[r2SCAN+SOC] Cs₂HgSiSe₄ in I4̄2m: cell volume V = 523.3 Å³, number of atoms in the cell = 16
[SevenNet-0 (machine-learned potential)] intermetallic Co₃Cu₄Ga in P3m1: cell volume V = 96.48 Å³, number of atoms in the cell = 8
[PBEsol] intermetallic Rh₄NiIrAl₆ in I4/mmm: cell volume V (24 atoms) = 312.0 Å³
[r2SCAN] sodium aluminium hydride (NaAlH₄) in Cmcm: cell volume V = 314.6 Å³, number of formula units Z = 4, volume per atom = 13.11 Å³
[r2SCAN] yttrium gallium germanide (YGaGe₂) in P4/mmm: cell volume V = 78.54 Å³, number of atoms in the cell = 4, volume per atom = 19.63 Å³
[r2SCAN] Mg3Ag3Au2 in Pmmm: cell volume V = 140.4 Å³, number of formula units Z = 1
[PBEsol] Nb₃Ti₃Ge₂Si in P6̄2m: cell volume V = 142.9 Å³, number of atoms in the cell = 9
[r2SCAN+D3(BJ)-ATM] zirconium disulphide (ZrS₂) in R3̄m: cell volume V (hexagonal axes) = 211.5 Å³, number of atoms in the cell = 9
[vdW-DF3-opt2] BiICl₂ in P1̄: cell volume V (Z = 2) = 282.2 Å³, volume per atom = 35.28 Å³
[r2SCAN] Pb6ZrO8 in I4/mmm: cell volume V (30 atoms) = 573.3 Å³
[r2SCAN] intermetallic V₄W₃Al in Im3̄m: cell volume V = 229.6 Å³, number of atoms in the cell = 16
[PBEsol] barium strontium iridium germanide (BaSrIr₂Ge₆) in Amm2: cell volume V = 406.5 Å³, number of formula units Z = 2, volume per atom = 20.33 Å³
[CHGNet 0.3.0 (machine-learned potential)] intermetallic RhCo in R3̄m: cell volume V (hexagonal axes) = 76.29 Å³, number of atoms in the cell = 6
[r2SCAN] rubidium barium antimonide (RbBaSb) in Pnma: cell volume V (Z = 4) = 551.3 Å³
[GFN1-xTB (tight binding)] Ga5P4As in R3m: cell volume V (hexagonal axes) = 683.0 Å³, number of formula units Z = 3
[PBEsol] potassium lanthanum zirconium oxide (KLaZrO₄) in P4/nmm: cell volume V (14 atoms) = 219.1 Å³, volume per atom = 15.65 Å³